Q: What does PET-OMat-S (machine-learned potential) give for Co5NiCu [I4mm]?
A: The shear modulus (VRH average) is 85.45 GPa, the E_Hill is 219.9 GPa, the C11 is 322.1 GPa, the C12 is 63.05 GPa, the C13 is 136.7 GPa and the C33 is 229.2 GPa.